Computed values

Task: estimate the DFT (r2SCAN) result for the (110) surface of Fe3Pt2Ni (P4/mmm) (3.7 Å film).
Answer: mean density of states in a window of roughly ±0.2 eV centred on E_F 0.769 states/eV per atom and highest spin moment of any atom 3.386 Bohr magnetons

Q: What does rVV10 give for TiS2 (titanium disulphide) (R3m, No. 160)?
A: The mean density of states in a window of roughly ±0.2 eV centred on E_F is 0.736 states/eV per atom and the avg. Fermi velocity v_F is 1.233 10⁵ m/s.

Q: What does AM05+U give for rhombohedral perovskite LaCuO3 (ε_biax = -1% in the (10-10) plane)?
A: The mean density of states in a window of roughly ±0.2 eV centred on E_F is 0.297 states/eV per atom.

Task: estimate the DFT (r2SCAN) result for Y2ScNiCu2Al3 (Amm2).
Answer: mean density of states in a window of roughly ±0.2 eV centred on E_F 0.721 states/eV per atom

Q: What does DFT (LDA) give for Ti2CoNiSi2 (R3m)?
A: The mean density of states in a window of roughly ±0.2 eV centred on E_F is 0.693 states/eV per atom.

Q: What does HISS give for Cu3AuSn6 (R-3m, No. 166) (uniaxial [0001] strain of -3%)?
A: The mean density of states in a window of roughly ±0.2 eV centred on E_F is 0.319 states/eV per atom, the strain-induced change in total energy is 5.217 meV atom⁻¹ and the uniaxial stress (tension positive) is -2.592 GPa.

Task: estimate the DFT (r2SCAN) result for Sr2Cu2CoO2Se2(100) (I4/mmm, No. 139) (3.9-Å-thick slab).
Answer: mean density of states in a window of roughly ±0.2 eV centred on E_F 0.169 states/eV per atom, spin polarization near the Fermi level -60.55 % and highest spin moment of any atom 2.322 Bohr magnetons

Q: What does rMS-RPBEl give for half-Heusler MnCoTe (uniaxial [111] strain of -3%)?
A: The mean density of states in a window of roughly ±0.2 eV centred on E_F is 0.409 states/eV per atom, the avg. Fermi velocity v_F is 4.759 10⁵ m/s, the spin polarization near the Fermi level is 99.07 %, the highest spin moment of any atom is 3.703 Bohr magnetons, the strain-induced change in total energy is 7.245 meV atom⁻¹ and the uniaxial stress (tension positive) is -4.292 GPa.

Task: estimate the DFT (r2SCAN) result for ZrTi2VC4 (C2/m).
Answer: mean density of states in a window of roughly ±0.2 eV centred on E_F 0.268 states/eV per atom

Q: What does HISS give for MnGaGe (P4/nmm, No. 129) (ε_biax = -1.2% in the (100) plane)?
A: The mean density of states in a window of roughly ±0.2 eV centred on E_F is 0.247 states/eV per atom, the spin polarization near the Fermi level is -5.98 % and the highest spin moment of any atom is 4.239 Bohr magnetons.
Measurements on unstrained MnGaGe (Cu2Sb type, P4/nmm) find an ordered moment of 1.66 μB (for Mn, M(I) site).

Q: What does TPSS give for Mg2Ga (P-62m, No. 189) (same cell size and shape as Mg2Si) (remark: doubtful)?
A: The mean density of states in a window of roughly ±0.2 eV centred on E_F is 0.508 states/eV per atom.

Task: estimate the optB86b-vdW result for V8Pt (I4/mmm, No. 139).
Answer: mean density of states in a window of roughly ±0.2 eV centred on E_F 1.033 states/eV per atom

Q: What does revTPSS give for YFeSi (P4/nmm, No. 129)?
A: The mean density of states in a window of roughly ±0.2 eV centred on E_F is 0.810 states/eV per atom.

Q: What does HISS give for TiPd2Cd (P4/mmm) (on the lattice of TiPd2In)?
A: The mean density of states in a window of roughly ±0.2 eV centred on E_F is 0.536 states/eV per atom and the avg. Fermi velocity v_F is 4.857 10⁵ m/s.

Q: What does DFT-PBEsol give for Mg3La4Ge (P4/mmm, No. 123) (ε_biax = +1.5% in the (110) plane)?
A: The mean density of states in a window of roughly ±0.2 eV centred on E_F is 0.975 states/eV per atom, the strain-induced change in total energy is 3.522 meV atom⁻¹ and the mean in-plane stress σ_∥ (positive = tensile) is 1.293 GPa.

Task: estimate the DFT (r2SCAN) result for VFe3 (Pm-3m, No. 221) (remark: doubtful).
Answer: mean density of states in a window of roughly ±0.2 eV centred on E_F 0.972 states/eV per atom, avg. Fermi velocity v_F 2.165 10⁵ m/s, spin polarization near the Fermi level -93.71 %, elastic stiffness c11 -59.72 GPa, elastic stiffness c12 267.1 GPa and elastic stiffness c44 -181.5 GPa

Task: estimate the r2SCAN-L result for NbSn2S5Se (P3m1, No. 156).
Answer: mean density of states in a window of roughly ±0.2 eV centred on E_F 0.279 states/eV per atom

Task: estimate the revTPSS result for ZrC (zirconium(IV) carbide) (P6/mmm, No. 191) (same cell size and shape as ZrO).
Answer: mean density of states in a window of roughly ±0.2 eV centred on E_F 0.650 states/eV per atom

Q: What does DFT (r2SCAN) give for TiPd2Zn3 (P4mm, No. 99)?
A: The mean density of states in a window of roughly ±0.2 eV centred on E_F is 0.440 states/eV per atom, the spin polarization near the Fermi level is -0.75 % and the highest spin moment of any atom is 0.537 Bohr magnetons.

Q: What does hybrid DFT (HSE06) give for RhPd3 (I4/mmm, No. 139)?
A: The mean density of states in a window of roughly ±0.2 eV centred on E_F is 0.530 states/eV per atom, the spin polarization near the Fermi level is -70.44 % and the highest spin moment of any atom is 1.552 Bohr magnetons.

Task: estimate the DFT-PBEsol result for bct Sn (I4/mmm).
Answer: mean density of states in a window of roughly ±0.2 eV centred on E_F 0.533 states/eV per atom, avg. Fermi velocity v_F 15.29 10⁵ m/s, G_VRH 13.26 GPa, Young's modulus (Voigt–Reuss–Hill average) 36.89 GPa, elastic stiffness c11 62.75 GPa and elastic stiffness c12 49.36 GPa
In experiments on Sn (I41/amd), the Young's modulus is 45 GPa (293 K). In experiments on Sn (β (tetragonal), I41/amd), the shear modulus is 20.6 GPa.

Q: What does hybrid DFT (HSE06) give for Ge3Pb3C2 (Pmm2)?
A: The mean density of states in a window of roughly ±0.2 eV centred on E_F is 0.200 states/eV per atom.

Task: estimate the DFT-PBEsol result for Ta2CoRu5 (I4/mmm).
Answer: mean density of states in a window of roughly ±0.2 eV centred on E_F 1.093 states/eV per atom

Q: What does WC give for MgMnAu2 (Fm-3m, No. 225)?
A: The mean density of states in a window of roughly ±0.2 eV centred on E_F is 0.442 states/eV per atom, the avg. Fermi velocity v_F is 8.056 10⁵ m/s, the spin polarization near the Fermi level is -33.35 % and the highest spin moment of any atom is 3.737 Bohr magnetons.

Q: What does optB88-vdW give for IrPb (P63/mmc, No. 194)?
A: The mean density of states in a window of roughly ±0.2 eV centred on E_F is 0.591 states/eV per atom, the avg. Fermi velocity v_F is 5.148 10⁵ m/s, the G_VRH is 40.65 GPa, the Young's modulus (Voigt–Reuss–Hill average) is 110.5 GPa, the elastic stiffness c11 is 155.1 GPa and the elastic stiffness c12 is 107.2 GPa.

Q: What does HISS+SOC give for LaScNi2Sn2 (P-3m1, No. 164)?
A: The mean density of states in a window of roughly ±0.2 eV centred on E_F is 0.296 states/eV per atom.

Task: estimate the revTPSS result for CoB (cobalt monoboride) (Cmcm, No. 63).
Answer: mean density of states in a window of roughly ±0.2 eV centred on E_F 0.345 states/eV per atom and avg. Fermi velocity v_F 3.220 10⁵ m/s

Q: What does r2SCAN+SOC give for ScPt6Al (P4/mmm, No. 123)?
A: The mean density of states in a window of roughly ±0.2 eV centred on E_F is 0.629 states/eV per atom.

Q: What does SOGGA11 give for MgZr2Mo (P4/mmm, No. 123) (remark: doubtful: it relaxed to a cell whose proportions differ from the given one's by over 8%)?
A: The mean density of states in a window of roughly ±0.2 eV centred on E_F is 1.052 states/eV per atom, the avg. Fermi velocity v_F is 2.658 10⁵ m/s, the elastic stiffness c11 is 156.9 GPa, the elastic stiffness c12 is 58.56 GPa, the elastic stiffness c13 is 52.04 GPa and the elastic stiffness c33 is 39.85 GPa.

Task: estimate the r2SCAN+rVV10 result for Nb3Ru2Mo3 (Immm, No. 71).
Answer: mean density of states in a window of roughly ±0.2 eV centred on E_F 0.986 states/eV per atom

Q: What does DFT (LDA) give for PtCu3 (P4/nmm, No. 129) (ε_biax = +1.2% in the (001) plane)?
A: The mean density of states in a window of roughly ±0.2 eV centred on E_F is 0.505 states/eV per atom.

Task: estimate the rMS-RPBEl result for MnGeN2 (manganese germanium nitride) (P63/mmc, No. 194).
Answer: mean density of states in a window of roughly ±0.2 eV centred on E_F 0.293 states/eV per atom, spin polarization near the Fermi level -2.62 % and highest spin moment of any atom 2.763 Bohr magnetons
Experiment gives MnGeN2 (phase not stated) an ordered moment of 4.8 μB (for Mn, 4.2 K).